Simulation summary

| crystal | space group | method | result |
|---|---|---|---|
| monoclinic Ba$_5$YO$_6$ | C2/m, no. 12 | r2SCAN meta-GGA | unit-cell volume 469.7 Å³; number of formula units Z 2 |
| hexagonal MoPBr | P$\bar{6}$m2, no. 187 | DFT-LDA | unit cell volume 105.8 Å³; number of atoms in the cell 6 |
| monoclinic Sr$_3$Mg$_2$CoO$_6$ | C2, no. 5 | DFT (PBEsol) | conventional cell volume 359.5 Å³; number of atoms in the cell 24; volume per atom 14.98 Å³ |
| tetragonal CoNi$_2$Cu$_2$ | I4/mmm, no. 139 | EAM (force field) | volume of the unit cell (Z = 2) 112.8 Å³; volume per atom 11.28 Å³ |
| tetragonal Rb$_2$MoCl$_4$Br$_2$ | I4/mmm, no. 139 | DFT (PBEsol) | unit cell volume 513.2 Å³; number of formula units Z 2 |
| AgCl | P63mc | HSE06 hybrid DFT | unit-cell volume (4 atoms) 110.9 Å³ |
| TaNbN2Cl2 | Pmmn | r2SCAN+rVV10 | volume of the conventional unit cell 208.4 Å³; number of formula units Z 2 |
| rhombohedral CaMg$_3$O$_8$ | R$\bar{3}$, no. 148 | SevenNet-l3i5 (machine-learned potential) | cell volume (hexagonal axes) 380.9 Å³; number of formula units Z 3 |
| tetragonal sodium metaborate (NaBO$_2$) | I$\bar{4}$2d, no. 122 | HSE06 hybrid DFT | volume of the unit cell (16 atoms) 135.0 Å³ |
| La6N3S4Cl | Pnma | r2SCAN meta-GGA | unit cell volume (56 atoms) 1335 Å³; volume per atom 23.84 Å³ |
| rhombohedral ScVO$_3$ | R3c, no. 161 | r2SCAN+D3(BJ)-ATM | unit cell volume (hexagonal axes, 30 atoms) 321.5 Å³ |
| C8H12O3 | P-1 | r2SCAN+rVV10 | volume of the conventional unit cell (46 atoms) 381.3 Å³ |
| tetragonal Y$_4$FeB$_{14}$ | P4/mnc, no. 128 | r2SCAN meta-GGA | volume of the conventional unit cell 392.5 Å³; number of formula units Z 2; volume per atom 10.33 Å³ |
| monoclinic CaMoO$_3$F$_2$ | Cc, no. 9 | r2SCAN meta-GGA | cell volume 406.0 Å³; number of formula units Z 4; volume per atom 14.50 Å³ |
| CaMg2Bi2 | P-3m1 | optB88-vdW | unit cell volume 150.3 Å³; number of formula units Z 1 |
| CdSnSe2 | P4mm | rev-vdW-DF2 | unit-cell volume 108.6 Å³; number of formula units Z 1; volume per atom 27.15 Å³ |
| orthorhombic GaC$_2$N$_3$ | Cmcm, no. 63 | optB86b-vdW | unit cell volume (Z = 4) 360.2 Å³ |
| SnZrSiGeO7 | P1 | HSE06 hybrid DFT | volume of the unit cell 146.3 Å³; number of formula units Z 1 |
| rhombohedral Bi | R-3m | OFR2 | cell volume (hexagonal axes, 6 atoms) 207.8 Å³ |
| monoclinic titanium(III) oxide (Ti$_2$O$_3$) | C2/m, no. 12 | r2SCAN+rVV10 | unit cell volume (Z = 4) 209.6 Å³ |
| trigonal LaNiAsH | P3m1, no. 156 | r2SCAN meta-GGA | conventional cell volume 63.72 Å³; number of atoms in the cell 4; volume per atom 15.93 Å³ |
| monoclinic Ca$_2$La$_4$CoNi$_3$ | Cm, no. 8 | MACE-MPA-0 (machine-learned potential) | unit cell volume (20 atoms) 529.6 Å³ |
| monoclinic InSe | C2/m | r2SCAN+rVV10 | unit cell volume (8 atoms) 214.2 Å³ |
| tetragonal Mg$_3$GaN$_3$ | P4/mmm, no. 123 | HSE06 hybrid DFT | volume of the unit cell 84.12 Å³; number of atoms in the cell 7; volume per atom 12.02 Å³ |
| InGa5P5Sb | P3m1 | DFT (PBEsol) | unit cell volume 267.2 Å³; number of atoms in the cell 12 |
| CdZnS2 | Cm | MACE-MPA-0 (machine-learned potential) | conventional cell volume 368.2 Å³; number of formula units Z 4 |
| monoclinic Sr$_5$S$_4$Se | C2/m, no. 12 | r2SCAN meta-GGA | unit-cell volume 565.9 Å³; number of atoms in the cell 20 |
| rhombohedral SnCdSeTe | R3m, no. 160 | DFT-LDA | volume of the conventional unit cell (hexagonal axes) 312.6 Å³; number of formula units Z 3 |
| PtTe | P63/mmc | CHGNet 0.3.0 (machine-learned potential) | unit cell volume (4 atoms) 89.32 Å³ |
| Mg5Pd6Sn | P2/m | DFT (PBEsol) | unit-cell volume (12 atoms) 190.3 Å³ |
| rhombohedral Si$_2$CO$_6$ | R$\bar{3}$, no. 148 | r2SCAN meta-GGA | cell volume V (hexagonal axes, 162 atoms) 2383 Å³ |
| ScTi4C4O | P42/m | r2SCAN meta-GGA | volume of the unit cell 416.8 Å³; number of formula units Z 4; volume per atom 10.42 Å³ |